Calculations on KLiLa5MoTc4O18 (P21) with hybrid DFT (HSE06) yield a volume of the unit cell (60 atoms) of 754.2 Å³.

Calculations on CsSn (Cmcm) with optB88-vdW yield a volume of the unit cell of 410.3 Å³, a number of formula units Z of 4 and a volume per atom of 51.29 Å³.

Calculations on wurtzite GaP with PBE+SOC yield a volume of the unit cell (4 atoms) of 84.96 Å³.

With PET-OMAD-S (machine-learned potential), we obtain for SrCaCr2O8 (I-4m2) a volume of the unit cell of 345.1 Å³, a number of formula units Z of 2 and a volume per atom of 14.38 Å³.

Calculations on ThTe2 (P-3m1) with r2SCAN+rVV10 yield a volume of the unit cell (Z = 1) of 120.1 Å³ and a volume per atom of 40.02 Å³.

Calculations on TlTiVO5 (Pnma) with r2SCAN+U yield a volume of the unit cell of 428.5 Å³ and a number of atoms in the cell of 32.

Calculations on CsAuTe (Pmma) with DFT (r2SCAN) yield a volume of the unit cell (6 atoms) of 245.9 Å³.

Calculations on Cs2KCr3Te6 (C2/m) with DFT (r2SCAN) yield a volume of the unit cell of 769.6 Å³ and a number of formula units Z of 2.

With DFT-PBE, we obtain for Li2BiSbO6 (Amm2) a volume of the unit cell of 313.8 Å³ and a number of atoms in the cell of 20.

With PET-OMat-S (machine-learned potential), we obtain for CoPt2NiSi4 (Pm) a volume of the unit cell of 109.2 Å³, a number of atoms in the cell of 8 and a volume per atom of 13.65 Å³.

Calculations on Bi3Se4 (R-3m) with vdW-DF3-opt2 yield a volume of the unit cell (hexagonal axes, Z = 3) of 606.3 Å³.

Calculations on Ca3ZnO (Imma) with DFT (r2SCAN) yield a volume of the unit cell of 441.8 Å³ and a number of atoms in the cell of 20.

With DFT (r2SCAN), we obtain for MnRhAs (Pnma) a volume of the unit cell (Z = 4) of 181.0 Å³ and a volume per atom of 15.08 Å³.

Calculations on Ca2MgO3 (Immm) with DFT (r2SCAN) yield a volume of the unit cell of 155.2 Å³ and a number of formula units Z of 2.

With DFT (r2SCAN), we obtain for InAlBi2 (Amm2) a volume of the unit cell of 227.0 Å³ and a number of formula units Z of 2.

With HISS+SOC, we obtain for Sn7Ge9 (P3m1) a volume of the unit cell of 439.4 Å³ and a number of formula units Z of 1.

With DFT-PBE, we obtain for rock-salt GeS a volume of the unit cell (8 atoms) of 160.3 Å³.

Calculations on TiHfC2 (R3m) with SevenNet-0 (machine-learned potential) yield a volume of the unit cell (hexagonal axes) of 175.7 Å³, a number of formula units Z of 3 and a volume per atom of 14.64 Å³.

With DFT (LDA), we obtain for ErMgHg2 (Fm-3m) a volume of the unit cell (Z = 4) of 332.6 Å³.

Calculations on AlAs with DFT-PBEsol yield a volume of the unit cell (8 atoms) of 182.7 Å³.

With r2SCAN+rVV10, we obtain for BiSbPo (P3m1) a volume of the unit cell (Z = 2) of 199.6 Å³ and a volume per atom of 33.26 Å³.

With r2SCAN+rVV10, we obtain for MgZnSn2As4 (I-4) a volume of the unit cell of 418.2 Å³ and a number of formula units Z of 2.

With DFT (r2SCAN), we obtain for Ge2WN4 (P63/mmc) a volume of the unit cell (14 atoms) of 160.4 Å³.

Calculations on Ca3BiO (Pm-3m) with DFT (r2SCAN) yield a volume of the unit cell (5 atoms) of 113.9 Å³ and a volume per atom of 22.79 Å³.

Calculations on B4PSb3 (R3m) with DFT (LDA) yield a volume of the unit cell (hexagonal axes) of 381.9 Å³ and a number of formula units Z of 3.

With hybrid DFT (HSE06), we obtain for HfP2S6 (Fdd2) a volume of the unit cell of 2062 Å³ and a number of atoms in the cell of 72.

Calculations on Ta4V2Ge5 (Ibam) with HSE12 yield a volume of the unit cell (44 atoms) of 669.9 Å³.

With hybrid DFT (HSE06), we obtain for NbNi4Co (F-43m) (remark: doubtful) a volume of the unit cell (24 atoms) of 286.7 Å³.

Calculations on LaRh2Cu4 (I4/mmm) with r2SCAN+SOC yield a volume of the unit cell of 212.1 Å³ and a number of formula units Z of 2.

With DFT (r2SCAN), we obtain for MnFe6Si (Cmmm) a volume of the unit cell of 743.7 Å³ and a number of atoms in the cell of 64.

Calculations on GeSi2N4 (P21/m) with MACE-MPA-0 (machine-learned potential) yield a volume of the unit cell (Z = 2) of 157.5 Å³.

Calculations on WP (P-6m2) with mBEEF yield a volume of the unit cell (2 atoms) of 28.24 Å³.